Task: estimate the r2SCAN+rVV10 result for a Ta_W center in trigonal NbWTe4 (space group No. 164) (1/6 substitution).
Answer: lattice parameter a 3.624 angstrom, lattice constant c 28.06 angstrom, average distance from the impurity site to the 6 nearest atoms 2.777 angstrom and relative change in mean atomic volume 0.340 %

Task: estimate the r2SCAN+rVV10 result for tetragonal RbAmS4 (space group No. 125).
Answer: saturation magnetisation μ_0M_s 0.47 T and spin polarization at E_F 100 %

Task: estimate the r2SCAN+SOC result for kesterite Ag2ZnGeS4 (space group No. 82).
Answer: Seebeck coefficient at zero doping and T = 900 K -615 μV K⁻¹

Q: What does r2SCAN+rVV10 give for the cubic BaMoO3(100)/tetragonal Ga2AsP(001) [zincblende (100)] interface, coincidence cell 4?
A: The shortest interatomic distance across the interface is 1.92 angstrom and the dipole potential step across the interface is -0.810 eV.

Q: What does revPBE+D3 give for monoclinic neodymium dititanate (space group No. 4)?
A: The heat of formation is -3.24 eV per atom.

Task: estimate the r2SCAN with the gap of HSE06, with independent particles result for monoclinic Tb5Ru2O12 (space group No. 12).
Answer: 193 nm k value of the film 0.54 and refractive index n of the film at 193 nm 2.43

Q: What does DFT-HSE06 give for tetragonal BeAg2TiSe4 (space group No. 82) (at p = 2 GPa)?
A: The atomic volume is 22.7 A^3/atom.

Task: estimate the DFT-r2SCAN result for Ca2Ag2Al (space group Immm).
Answer: Ag 4d orbital occupancy per atom 9.8, Ag 4d-band center vs. E_F (occupied states) -5.26 eV, Al 3p orbital occupancy per atom 3.3 and Al 3p-band center vs. E_F (occupied states) -1.77 eV